Fe₃Ga₄ in C2/m (at T = 600 K) was studied in r²SCAN, where its median free path (heat carriers) equals 10 nm, its median speed (heat carriers) equals 2.5 km/s and its median lifetime (heat carriers) equals 3.5 ps.
Within r2SCAN+rVV10, BiI3-type AmI₃ (at T = 300 K) is found to have a median free path (heat carriers) of 8.3 nm, a median speed (heat carriers) of 0.87 km/s and a median lifetime (heat carriers) of 7.6 ps.
Ta2Ir2InSb in I-42d (at 600 K) was studied in r²SCAN, where its median free path (heat carriers) equals 34 nm, its median speed (heat carriers) equals 2.3 km/s and its median lifetime (heat carriers) equals 11 ps.
TiSb₃S₈ in R-3m (at T = 300 K) was studied in r2SCAN+rVV10, where its median free path (heat carriers) equals 65 nm, its median speed (heat carriers) equals 2.9 km/s and its median lifetime (heat carriers) equals 28 ps.
oP10-CrB₄ (at T = 600 K) was studied in r²SCAN, where its median free path (heat carriers) equals 36 nm, its median speed (heat carriers) equals 6.7 km/s and its median lifetime (heat carriers) equals 4.9 ps.
Within r²SCAN, Ba4AlSbO8 in Cmmm (at 600 K) is found to have a median free path (heat carriers) of 21 nm, a median speed (heat carriers) of 2.6 km/s and a median lifetime (heat carriers) of 5.6 ps.
FeV(PO₄)₂F₂ in P-1 (at T = 300 K) was studied in r2SCAN+U, where its median free path (heat carriers) equals 21 nm, its median speed (heat carriers) equals 3.4 km/s and its median lifetime (heat carriers) equals 5.5 ps.
Within r²SCAN, Cu2ScGaO4 in P-3m1 (at 600 K) is found to have a median free path (heat carriers) of 22 nm, a median speed (heat carriers) of 3.8 km/s and a median lifetime (heat carriers) of 5.2 ps.